Calculated properties

NiRh3In4 [I4/mmm, #139] was studied in r2SCAN, where its mean Bader basin volume (Ni) equals 13.9 Å³, its mean Bader basin volume (Rh) equals 18.1 Å³ and its mean Bader basin volume (In) equals 15.3 Å³.
Within r²SCAN+rVV10 with HSE06 band edges, a rhombohedral CsICl2 (11-20)/SiO2 (100) [P41212] junction is found to have a valence offset (film less substrate) of 0.96 eV and a conduction offset (film less substrate) of -3.39 eV.
Within r²SCAN+rVV10, C6H12N2O6P2Zn2 [P21/c] (remark: elastically unstable) is found to have an elastic constant (C46) of 19.0 GPa.
Within r²SCAN+rVV10 with HSE06 band edges, fcc Co (100) on a tetragonal Ba2OTe (001) substrate (remark: this method failed a lab check: a barrier's change between two metals on one substrate) is found to have an electron barrier of -0.02 eV and a hole barrier of 2.44 eV.
Within r2SCAN, EuYSi4N7 [P63mc, #186] is found to have an elastic constant (C11) of 328 GPa, an elastic constant (C12) of 117 GPa, an elastic constant (C13) of 111 GPa, an elastic constant (C33) of 335 GPa and an elastic constant (C44) of 111 GPa.
rock-salt ZnS [Fm-3m, #225] was studied in LDA, where its density of states within about 0.2 eV of the Fermi level equals 0.253 states/eV per atom, its mean Fermi velocity equals 3.928 10⁵ m/s, its shear modulus (Hill average) equals 55.24 GPa, its Young's modulus (Hill average) equals 141.9 GPa, its elastic constant C11 equals 179.9 GPa and its elastic constant C12 equals 74.67 GPa. As measured, ZnS (phase not stated) has a Young's modulus of 75 GPa (single crystal). As measured, ZnS (β, F-43m) has a shear modulus of 31.2 GPa.
In3Ga2P4Sb [Cm, #8] was studied in MACE-MPA-0 (machine-learned potential), where its shear modulus (Hill average) equals 30.22 GPa, its Young's modulus (Hill average) equals 78.46 GPa, its Poisson's ratio (Hill average) equals 0.298, its Vickers hardness (empirical estimate) equals 4.564 GPa, its longitudinal speed of sound in a polycrystal equals 4.741 km/s and its transverse speed of sound in a polycrystal equals 2.543 km/s.
Within HSE06, Au substituting for Pd (12-fold site) in Pd5AgSi [P4/mmm] (1 in 20) is found to have a substitution energy of -0.1 eV.
Ni5O8 [C2/m, #12] was studied in r²SCAN+U (remark: without LO-TO splitting), where its highest zone-center phonon equals 693 cm-1.
Within r2SCAN, MgV2O6 [C2/m, #12] (-3.6% strain along [100], no Poisson relaxation) (remark: doubtful: a label or description may not fit the structure that was computed) is found to have a lowest optical phonon at the zone centre (negative if imaginary) of 119.5 cm⁻¹ and a mean electronic relative permittivity of 3.993.
Pnma CaTiO3(001) on Pbca ZnAs(010) was studied in r²SCAN+rVV10, where its work of separation equals 0.71 J/m², its shortest distance across equals 1.97 Å and its interface dipole equals -0.91 eV.
Within r2SCAN, CaAgTl [P-6m2, #187] is found to have a work of adhesion to Al(111) by r2SCAN of 1.30 J/m² and a wetting ratio with Al(111) by r2SCAN of 0.69.